Calculated properties

crystal, symmetry, theory, result
tetragonal LaIrPtSnGe, #129, GGA-PBE, magnetic moment 0.00 μB/formula unit
Ba3Ti2O6(O2), Cm, r²SCAN, magnetic moment 0.00 μB/formula unit
LiFeBO3, P63/m, r2SCAN+U, magnetic moment 0.00 μB/formula unit
tetragonal cesium tetrafluoroarsenite (CsAsF4), #113, r²SCAN, magnetic moment 0.00 μB per formula unit
Na2Ca2NF3, R-3m, r²SCAN, total spin moment per formula unit 0.00 μB
monoclinic Ba2LaBiO6, #12, r2SCAN+rVV10, total magnetic moment 0.00 μB per formula unit
hexagonal barium zinc oxysulfide (BaZnOS), #186, r²SCAN, magnetic moment per formula unit 0.00 μB
ZnFeCrO4, Imma, r²SCAN, total magnetic moment per formula unit 2.00 μB
rhombohedral Y2Ni11Be6, #166, r²SCAN, net magnetic moment 0.00 μB/formula unit
orthorhombic SrGe2O5, #19, r2SCAN+U, magnetic moment per formula unit 0.00 μB
tetragonal Mg3Au2Hg, #123, r²SCAN, magnetic moment per formula unit 0.00 μB
rhombohedral LuBiCl6, #148, r2SCAN+rVV10, total magnetic moment 0.00 μB/formula unit